GaAl6P3As4 (space group C2/m) | DFT-PBEsol | volume of the unit cell: 483.0 Å³ | number of atoms in the cell: 28 | volume per atom: 17.25 Å³
SnSi2 (space group Cm) | PET-MAD-S 1.6 (machine-learned potential) | volume of the conventional unit cell: 592.8 Å³ | number of atoms in the cell: 24
AgCuZn2 (space group Pmmn) | vdW-DF2 | unit cell volume: 134.1 Å³ | number of formula units Z: 2
MgBiO3 (space group R3) | DFT (r2SCAN) | unit-cell volume (hexagonal axes): 378.2 Å³ | number of formula units Z: 6
InSb3Se2Te4 (space group Cm) | PET-OMat-S+D3(BJ) (machine-learned potential) | conventional cell volume (20 atoms): 589.8 Å³
WPtGe2 (space group Fm-3m) | DFT-PBE | unit cell volume: 248.7 Å³ | number of formula units Z: 4
Y2Ru3PtSi4 (space group P-4m2) | DFT (r2SCAN) | unit cell volume (Z = 1): 165.5 Å³
Sc2GaAlAs4 (space group Amm2) | DFT-PBEsol | conventional cell volume: 405.5 Å³ | number of atoms in the cell: 16
CrSi3 (space group P-1) | DFT (r2SCAN) | volume of the conventional unit cell (80 atoms): 1118 Å³
Ac6MgGe2S14 (space group P3) | r2SCAN+rVV10 | volume of the unit cell: 584.4 Å³ | number of formula units Z: 1 | volume per atom: 25.41 Å³
Ba2FeTeO6 (space group I4/mmm) | MACE-MPA-0 (machine-learned potential) | cell volume V: 291.2 Å³ | number of formula units Z: 2
Ba2Cu6In (space group P-3m1) | r2SCAN+D4+SOC | conventional cell volume (Z = 1): 180.3 Å³ | volume per atom: 20.03 Å³
corundum-type Ti2O3 | PET-MAD-S 1.6 (machine-learned potential) | cell volume (hexagonal axes, Z = 6): 309.7 Å³
α-SrTa2O6 | AM05 | unit cell volume: 473.0 Å³ | number of formula units Z: 4
Cs3In2I5 (space group C2/m) | DFT (LDA) | cell volume (20 atoms): 920.6 Å³
Si2P2S (space group Imm2) | DFT (r2SCAN) | unit cell volume: 203.6 Å³ | number of formula units Z: 2